Formula & Space group & Theory & Volume of the unit cell (60 atoms) [Å³] & Volume per atom [Å³] \\
\hline
monoclinic Ba$_{3}$BiPd$_{2}$O$_{9}$ & C2/c & r²SCAN & 883.2 & 14.72 \\